Calculated properties

We ran r2SCAN meta-GGA on chalcopyrite BCuS2(103) surface (outermost layer S, subsurface B, from the bulk band edges) and found that its surface ionization potential is 6.1 eV.